DFT results

r2SCAN + spin-orbit coupling gives TaFe5 [F-43m] a spin-only magnetisation of 1.76 T.
r2SCAN gives a substitutional cadmium impurity at the tellurium site (site 1 of 5) in Ga7Te10 [R32] (substituted fraction x = 1/20) a theoretical widest DOS gap near the Fermi level EF of 0.554 eV and a theoretical electronic gap between occupied and empty levels of 0.000 eV.